First-principles data

formula & symmetry & case & theory & result & measured \\
\hline
CdZnSi$_{2}$As$_{4}$ & I$\bar{4}$ & - & r2SCAN meta-GGA & calculated density 4.89 g/cm³; ΔE vs. competing phases 11 meV/atom; cohesion energy 3.14 eV per atom & - \\
Sr$_{3}$Zn$_{4}$Al$_{2}$ & C2/m & - & GGA-PBEsol & calculated density 4.44 g/cm³; ΔE vs. competing phases 23 meV/atom; total DOS at the Fermi energy 0.59 per eV per atom & - \\
Ti$_{3}$B$_{2}$C$_{2}$ & R$\bar{3}$m & - & r2SCAN meta-GGA & calculated density 4.74 g/cm³; cohesion energy 6.98 eV per atom; total DOS at the Fermi energy 0.129 per eV per atom & - \\
Mg$_{3}$HgZn$_{2}$S$_{6}$ & P1 & P1-type order, 50% pairs of dissimilar atoms & GGA-PBEsol & calculated density 3.783 g/cm³; average nearest-neighbor distance 2.380 angstrom; unit cell dimension a 7.587 angstrom; cell parameter along the b axis 7.870 angstrom; length of lattice vector c 10.20 angstrom & - \\
BaO & Amm2 & - & r2SCAN meta-GGA & calculated density 4.26 g/cm³; cohesion energy 4.85 eV per atom & BaO (Fm-3m): cohesive energy 5.1 eV per atom (six-coordinate structure); BaO (halite, Fm-3m): density 6.09 g/cm³ (calculated from molar volume) \\
W$_{9}$C & Amm2 & - & r2SCAN meta-GGA & calculated density 18.60 g/cm³; ΔE vs. competing phases 93 meV/atom; cohesion energy 7.88 eV per atom; total DOS at the Fermi energy 0.36 per eV per atom & - \\
PbBi & Cmcm & - & optB86b-vdW & calculated density 10.87 g/cm³; total DOS at the Fermi energy 0.45 per eV per atom & - \\
LiCu$_{2}$PS$_{4}$ & I$\bar{4}$2m & - & r2SCAN meta-GGA & calculated density 3.41 g/cm³; ΔE vs. competing phases -7 meV/atom; cohesion energy 3.69 eV per atom & - \\
BiInWSe5 & P-3 & - & r²SCAN+rVV10 & calculated density 7.35 g/cm³; ΔE vs. competing phases 44 meV/atom; cohesion energy 3.92 eV per atom & - \\
MgSn$_{2}$Sb$_{2}$ & C2 & - & r2SCAN meta-GGA & calculated density 4.81 g/cm³; ΔE vs. competing phases 10 meV/atom; cohesion energy 2.84 eV per atom & - \\
Ba$_{2}$ScNpO$_{6}$ & Fm$\bar{3}$m & - & r2SCAN meta-GGA & calculated density 7.09 g/cm³ & - \\
Sc3AsTe2 & R-3m & - & vdW-DF3-opt2 & calculated density 5.54 g/cm³; ΔE vs. competing phases 3 meV/atom; total DOS at the Fermi energy 0.77 per eV per atom & - \\